DFT results

[PBE] Ba4Bi2O [I4mm, tetragonal]: unit cell volume (14 atoms) = 536.2 Å³
[MACE-MPA-0+D3(BJ) (machine-learned potential)] ScIn2GaO6 [R3, rhombohedral]: unit cell volume (hexagonal axes) = 355.6 Å³, number of atoms in the cell = 30
[r2SCAN+rVV10] zinc-blende CdTe: unit cell volume (Z = 4) = 278.6 Å³
[GFN1-xTB (tight binding)] InGa5As6 [Pmm2, orthorhombic]: unit cell volume = 290.2 Å³, number of formula units Z = 1
[LDA] Ti2W3Cu [C2, monoclinic]: volume of the conventional unit cell = 178.6 Å³, number of atoms in the cell = 12
[r2SCAN] AlSi2P5 [Pmmn, orthorhombic]: unit cell volume (16 atoms) = 321.1 Å³, volume per atom = 20.07 Å³
[PBEsol] Ga2BAlN3Sb [Pm, monoclinic]: unit cell volume = 103.2 Å³, number of atoms in the cell = 8, volume per atom = 12.90 Å³
[r2SCAN] Sc3Ru3Ge2Si [P-62m]: unit-cell volume (9 atoms) = 141.8 Å³
[HSE06] Rh5Pt [P-62m, hexagonal]: volume of the unit cell (6 atoms) = 82.85 Å³
[r2SCAN] Ge2Sb2Te3S2 [Cm, monoclinic]: unit cell volume (Z = 2) = 528.7 Å³, volume per atom = 29.37 Å³
[r2SCAN] Ca2Pd3Cd [R-3m, rhombohedral]: cell volume (hexagonal axes, Z = 3) = 360.7 Å³
[PBEsol] Ti3VAl2N2 [P-3m1, trigonal]: unit cell volume = 200.2 Å³, number of formula units Z = 2